{"formula": "SrRh2Zn2", "sg": "I4/mmm", "xc": "DFT-PBE", "net moment [μB/formula unit]": 0.00}